First-principles data

| Crystal | Symmetry | Theory | Remark | Result |
|---|---|---|---|---|
| η-AuSn4 | Ccce | optB88-vdW | - | conventional cell volume (20 atoms) 557.4 Å³ |
| Ag3Ba2InSn4 | P-4m2 | r²SCAN | - | conventional cell volume 275.4 Å³; number of atoms in the cell 10 |
| L12 LaTl3 | Pm-3m | PBEsol | - | conventional cell volume (4 atoms) 111.5 Å³ |
| F8Fe2Zr | C2/m | r2SCAN+U | - | conventional cell volume (22 atoms) 293.5 Å³; volume per atom 13.34 Å³ |
| Cu3Fe | P4/mmm | EAM (force field) | doubtful | conventional cell volume 47.71 Å³; number of atoms in the cell 4 |
| PdTe5 | C2/m | r²SCAN | doubtful: it relaxed to a cell whose proportions differ from the given one's by over 8% | conventional cell volume 358.5 Å³; number of atoms in the cell 12 |
| N2STh2 | P-3m1 | r²SCAN | - | conventional cell volume (Z = 1) 97.15 Å³; volume per atom 19.43 Å³ |
| alpha-H2Mg | P42/mnm | PET-MAD-S 1.6 (machine-learned potential) | - | conventional cell volume 59.97 Å³; number of formula units Z 2; volume per atom 9.994 Å³ |
| Cu3NiSe2Te2 | Cmm2 | MACE-MPA-0 (machine-learned potential) | - | conventional cell volume (16 atoms) 374.8 Å³; volume per atom 23.42 Å³ |
| SrCuSb | P63/mmc | r²SCAN | - | conventional cell volume 157.1 Å³; number of atoms in the cell 6 |
| AgCo2Ru | P3m1 | MACE-MPA-0 (machine-learned potential) | - | conventional cell volume (4 atoms) 53.90 Å³ |
| PtBiTe | Pmn21 | HSE06 | - | conventional cell volume (Z = 2) 156.0 Å³ |
| manganosite (MnO) | - | r2SCAN+U | - | conventional cell volume 87.60 Å³; number of atoms in the cell 8 |
| AuIrSr2 | Fm-3m | PBE | - | conventional cell volume 410.1 Å³; number of formula units Z 4 |
| 2H-CuO2Sc | - | MACE-MPA-0 (machine-learned potential) | - | conventional cell volume (Z = 2) 104.5 Å³ |
| cubic perovskite O3RuSr | - | LDA | doubtful | conventional cell volume (5 atoms) 58.15 Å³; volume per atom 11.63 Å³ |
| In5O2P3S | Pmm2 | MACE-MPA-0+D3(BJ) (machine-learned potential) | - | conventional cell volume 266.9 Å³; number of atoms in the cell 11; volume per atom 24.27 Å³ |
| C3NbSiW | P3m1 | r2SCAN+rVV10 | - | conventional cell volume (6 atoms) 74.19 Å³ |
| Fe2Rb3S4 | P21/m | r²SCAN | - | conventional cell volume 506.5 Å³; number of atoms in the cell 18 |
| NbO2 | Fddd | SevenNet-l3i5 (machine-learned potential) | - | conventional cell volume 300.7 Å³; number of atoms in the cell 24 |
| Cd2GeO6Pb | R3 | PET-OMat-S (machine-learned potential) | - | conventional cell volume (hexagonal axes, Z = 3) 380.8 Å³ |
| KRbI2BrCl | P1 | PBEsol | - | conventional cell volume 483.1 Å³; number of formula units Z 2 |
| Pb2CGe | P3m1 | HSE06 | - | conventional cell volume (Z = 3) 295.0 Å³ |
| TiNbMn4Sb2 | P4/mmm | r²SCAN | - | conventional cell volume 135.9 Å³; number of formula units Z 1 |